Simulation summary

| Formula | Symmetry | Functional | Result |
|---|---|---|---|
| Ti$_{2}$CO | I4$_{1}$/amd, #141 | DFT-PBEsol | unit cell volume 155.8 Å³; number of formula units Z 4 |
| GdBiO3 | P21/m | DFT-r2SCAN | unit cell volume 320.8 Å³; number of atoms in the cell 20 |
| NbVW$_{2}$ intermetallic | Immm, #71 | DFT-r2SCAN | unit cell volume 125.5 Å³; number of atoms in the cell 8 |
| sodium calcium iridium chloride Na$_{2}$CaIrCl$_{8}$ | P2/m, #10 | r2SCAN+rVV10 | unit cell volume (Z = 1) 296.3 Å³; volume per atom 24.69 Å³ |